Calculated properties

At the r²SCAN level, B2 CdLu shows a d$_{NN}$(Lu–Cd) of 3.15 Å.
At the r²SCAN+rVV10 level, C$_{12}$H$_{10}$Cd$_{2}$N$_{16}$ (#2) shows a d$_{NN}$(C–H) of 1.08 Å, a d$_{NN}$(N–N) of 1.15 Å, a d$_{NN}$(C–N) of 1.29 Å and a d$_{NN}$(Cd–N) of 2.31 Å.
According to r²SCAN, Sr$_{3}$BaO$_{4}$ (#65) has a d$_{NN}$(Sr–O) of 2.57 Å and a d$_{NN}$(Ba–O) of 2.68 Å.
According to r²SCAN, CrVO4-type indium phosphate has a d$_{NN}$(P–O) of 1.52 Å and a d$_{NN}$(In–O) of 2.10 Å.
At the r²SCAN level, KH$_{2}$Cl$_{3}$ (#15) shows a d$_{NN}$(H–Cl) of 1.37 Å and a d$_{NN}$(K–Cl) of 3.12 Å.
At the r²SCAN level, Zn$_{3}$Cu$_{2}$Sr$_{4}$ (#12) shows a d$_{NN}$(Cu–Zn) of 2.53 Å and a d$_{NN}$(Sr–Cu) of 3.06 Å.
According to r²SCAN, Zn5Ga4Al2 (C2/m) has a d$_{NN}$(Ga–Ga) of 2.53 Å, a d$_{NN}$(Zn–Zn) of 2.60 Å, a d$_{NN}$(Zn–Ga) of 2.62 Å and a d$_{NN}$(Ga–Al) of 2.71 Å.
According to r²SCAN, Ni$_{2}$ThCeGe$_{2}$ (#164) has a d$_{NN}$(Ni–Ge) of 2.42 Å, a d$_{NN}$(Ce–Ge) of 3.07 Å and a d$_{NN}$(Th–Ni) of 3.09 Å.
At the r²SCAN+rVV10 level, SnTl$_{2}$GeI$_{6}$ (#99) shows a d$_{NN}$(Ge–I) of 2.68 Å, a d$_{NN}$(Sn–I) of 2.94 Å and a d$_{NN}$(Tl–I) of 3.55 Å.
According to r²SCAN, Tc$_{2}$RbF$_{11}$ (#72) has a d$_{NN}$(Tc–F) of 1.85 Å and a d$_{NN}$(Rb–F) of 2.93 Å.
At the r²SCAN level, Pd$_{2}$LaGe$_{2}$ (#139) shows a d$_{NN}$(Ge–Ge) of 2.51 Å, a d$_{NN}$(Pd–Ge) of 2.54 Å and a d$_{NN}$(La–Ge) of 3.35 Å.
At the r²SCAN level, Pt$_{5}$IrMg$_{6}$ (#10) shows a d$_{NN}$(Mg–Ir) of 2.69 Å and a d$_{NN}$(Mg–Pt) of 2.70 Å.